According to MACE-MPA-0 (machine-learned potential), HfTiZr2O8 (P-42m) has a unit cell volume (12 atoms) of 134.3 Å³ and a volume per atom of 11.19 Å³.
At the PET-OMat-S (machine-learned potential) level, VMo5Ni2 (P-4m2) shows a unit cell volume (Z = 1) of 113.9 Å³.